- BiAlO3 (#99), substitutional cadmium impurity at the aluminum site, site fraction 1/8: GAM (remark: doubtful: it includes the strain energy of another functional's geometry) substitution energy 5.08 eV
- RbGeF2Cl (#11), substitutional oxygen impurity at the chlorine site, site fraction 1/6: HSE (remark: doubtful: it includes the strain energy of another functional's geometry) substitution energy 0.49 eV
- Nb (#194), substitutional vanadium impurity (16-fold site), site fraction 1/36: GGA-PBEsol substitution energy 1.12 eV
- rock-salt MgSe, substitutional tin impurity at the magnesium site, site fraction 1/27: HSE substitution energy 2.52 eV
- Pb5Sn2Se7 (#2), substitutional antimony impurity at the tin site, site fraction 1/4: SCAN+rVV10 (remark: doubtful: it includes the strain energy of another functional's geometry) substitution energy 0.91 eV
- La4RuSn (#15), substitutional calcium impurity at the lanthanum site (next to 8 La, 2 Ru and 2 Sn), site fraction 1/16: GGA-PBEsol (remark: doubtful: the cells may differ in a second way, such as a distortion that only some of them made, so their differences needn't come from the stated change) substitution energy 0.12 eV
- Ti2NbTa2C5 (R-3m), W substituting for Ti, 1 in 8: r²SCAN+D3(BJ)-ATM substitution energy 1.98 eV
- Bi2O2Se (#139), substitutional iron impurity at the bismuth site, site fraction 1/10: DFT-LDA (remark: doubtful: it includes the strain energy of another functional's geometry) substitution energy 1.04 eV
- eldfellite (NaFeS2O8), substitutional manganese impurity at the iron site, site fraction 1/4: GGA-PBEsol (remark: not the ground state) substitution energy -0.90 eV
- TiVFeCo (#216), substitutional scandium impurity at the titanium site, site fraction 1/8: r²SCAN+rVV10 (remark: doubtful) substitution energy 0.60 eV
- Sr2RhPd3In4 (#21), substitutional cadmium impurity at the indium site (site 2 of 3), site fraction 1/12: HSE substitution energy 0.38 eV
- Nb2WReSe8 (#25), substitutional tellurium impurity at the selenium site (site 3 of 4), site fraction 1/16: HSE06+D3(BJ) (remark: doubtful: it includes the strain energy of another functional's geometry) substitution energy 0.48 eV
- LaRu2Ga2 (#139), substitutional palladium impurity at the ruthenium site, site fraction 1/10: r²SCAN substitution energy -1.50 eV
- HfIrCu4 (F-43m), Sc substituting for Hf, 1 in 4: r²SCAN substitution energy 0.26 eV
- AlB2-type YB2 (P6/mmm), Cr substituting for Y, 1 in 8: SevenNet-l3i5 (machine-learned potential) substitution energy 1.40 eV
- SrV3O7 (#59), substitutional bismuth impurity at the vanadium site (9-fold site), site fraction 1/12: GGA-PBEsol (remark: doubtful: the cell's symmetry or starting geometry may have kept it from a lower structure) substitution energy 3.65 eV